{"formula": "orthorhombic intermetallic GdPdZn2Al", "sg": "Imm2, orthorhombic", "xc": "DFT-PBEsol", "frequency of the lowest Γ-point optical mode (negative values denote imaginary frequencies) [1/cm]": 87.69}
{"formula": "tetragonal intermetallic Sc2PdAg(111)", "sg": "P4/mmm, tetragonal", "xc": "DFT (r2SCAN)", "surface energy per unit area [J m-2]": 1.36}
{"formula": "Cs2Te3", "sg": "Cmc21", "xc": "DFT (r2SCAN)", "remark": "signs depend on the cell's orientation", "NLO coefficient d31 [pm/V]": -662, "NLO coefficient d33 [pm/V]": -569, "NLO coefficient d32 [pm/V]": -4.63}
{"formula": "P-aurous bromide", "case": "valence-band holes", "xc": "HSE06 with spin–orbit coupling", "Seebeck coefficient at 900 K and a carrier concentration of 1e+18 cm⁻³ [μV/K]": 734, "Seebeck coefficient at 900 K and a carrier concentration of 1e+19 cm⁻³ [μV/K]": 535, "Seebeck coefficient at 900 K and a carrier concentration of 1e+20 cm⁻³ [μV/K]": 337, "Seebeck coefficient at 900 K and a carrier concentration of 1e+21 cm⁻³ [μV/K]": 145}
{"formula": "triclinic K2PuCl4F2", "sg": "P-1, triclinic", "xc": "r2SCAN+U", "heat of formation [eV per atom]": -2.64}
{"formula": "rhombohedral ordered PtSnTe0.75S0.25", "sg": "R3, rhombohedral", "xc": "r2SCAN+rVV10", "net spin moment [μB/atom]": 0.00}
{"formula": "tetragonal CaCu2Sb2 (calcium copper antimonide)", "sg": "P4/nmm, tetragonal", "xc": "DFT (r2SCAN)", "L* value": 72, "CIELAB red-green coordinate a*": -4, "b*": -8, "CIELAB chroma C*": 8}
{"formula": "tetragonal ordered TaTiGe0.5Si0.5", "sg": "P4mm, tetragonal", "case": "shear strain of +0.75% between the [110] and [001] directions", "xc": "DFT-PBEsol", "DOS near EF (about ±0.2 eV) [states/eV per atom]": 0.561, "strain energy [meV/atom]": 0.222, "stress in shear [GPa]": 0.614}
{"formula": "Ca2Ir2GaSn3", "sg": "Cm", "xc": "DFT (r2SCAN)", "electric field gradient Vzz at Ga [×10²¹ V/m²]": 9.49, "(Vxx − Vyy)/Vzz at the Ga site": 0.12, "modulus of the gallium nuclear quadrupole coupling e²Qq/h [MHz]": 39.2, "max. NQR freq. (Ga) [MHz]": 19.7}
{"formula": "rhombohedral K4La3PuO8 (potassium lanthanum plutonium oxide)", "sg": "R-3m, rhombohedral", "xc": "r2SCAN+U", "net spin moment [μB/atom]": 0.00}
{"formula": "orthorhombic Zr2P (zirconium phosphide)", "sg": "Pnma, orthorhombic", "xc": "DFT (r2SCAN)", "partial DOS of Zr 4d states at EF per eV and Zr atom": 1.00, "partial DOS of P 3p states at EF per eV and P atom": 0.11}
{"formula": "rhombohedral La5As4Bi(11-20)", "sg": "R-3m, rhombohedral", "case": "t_film = 6.5 Å", "xc": "DFT-PBEsol", "DOS near EF (about ±0.2 eV) [states/eV per atom]": 0.594}
{"formula": "orthorhombic PbTiO4 (lead titanium oxide)", "sg": "Cmmm, orthorhombic", "xc": "hybrid DFT (HSE06)", "calculated E_gap [eV]": 2.45}
{"formula": "orthorhombic ordered MgTe0.75S0.25", "sg": "Pmn21, orthorhombic", "case": "vacancy on the S sublattice, defect formation energy minimized over growth conditions", "xc": "r2SCAN+rVV10 with HSE06 band edges", "remark": "further charges may be stable", "defect formation energy E^f for a mid-gap Fermi level [eV]": 1.21}
{"formula": "rhombohedral Ca4PtO6 (calcium platinum oxide)", "sg": "R-3c, rhombohedral", "xc": "hybrid DFT (HSE06)", "high-frequency dielectric constant ε∞": 4.05, "refractive index n": 2.01, "refractive index anisotropy (Δn)": 0.062, "reflectance R (hν < Eg)": 0.113, "electronic polarisability [Å³ per formula unit]": 16.9}
{"formula": "trigonal lanthanum oxycyanamide", "sg": "P-3m1, trigonal", "case": "valence-band holes", "xc": "HSE06 with spin–orbit coupling", "Seebeck coefficient at 300 K and a carrier concentration of 1e+18 cm⁻³ [μV/K]": 812, "Seebeck coefficient at 300 K and a carrier concentration of 1e+19 cm⁻³ [μV/K]": 613, "Seebeck coefficient at 300 K and a carrier concentration of 1e+20 cm⁻³ [μV/K]": 415, "Seebeck coefficient at 300 K and a carrier concentration of 1e+21 cm⁻³ [μV/K]": 218}
{"formula": "rhombohedral Na2Ta4O11 (sodium tantalum oxide)", "sg": "R-3c, rhombohedral", "xc": "DFT (r2SCAN)", "electron polaron coupling constant α": 4.14, "binding energy of the electron polaron [meV]": 337, "valence-band Fröhlich constant": 5.33, "binding energy E_pol of a hole polaron [meV]": 447, "average ħω_LO [meV]": 76}
{"formula": "YAgCu", "sg": "I4mm", "xc": "DFT (r2SCAN)", "lattice constant a [Å]": 3.575, "c lattice constant [Å]": 9.101, "ρ_calc [g/cc]": 7.432, "average distance from each atom to its closest neighbor [Å]": 2.876}
{"formula": "Ni2Si(001) deposited on Sr2Ge(100)", "xc": "r2SCAN+rVV10", "shortest distance across the interface [Å]": 2.42, "interface dipole barrier [eV]": 2.69}
{"formula": "tetragonal EuCo2P2 (europium cobalt phosphide)", "sg": "I4/mmm, tetragonal", "xc": "DFT (r2SCAN)", "net magnetization [T]": 1.23, "P(EF) [%]": 37}
{"formula": "monoclinic Sc4SiO8", "sg": "C2/m, monoclinic", "xc": "DFT (r2SCAN)", "first-shell ⟨d⟩ at the Sc site [Å]": 2.123}
{"formula": "tetragonal GaAlNSb", "sg": "P-4m2, tetragonal", "xc": "optB88-vdW", "remark": "doubtful: it includes the strain energy of another functional's geometry", "heat of formation [eV per atom]": -0.28}
{"formula": "monoclinic FrAgCl4 (francium silver chloride)", "sg": "C2/c, monoclinic", "xc": "r2SCAN+rVV10", "atomic volume [A^3/atom]": 30.4}
{"formula": "RuIn3", "sg": "P42/mnm", "case": "(100) surface, ending in half a plane of In over RuIn2", "xc": "DFT (r2SCAN)", "surface energy per unit area [J m-2]": 1.25}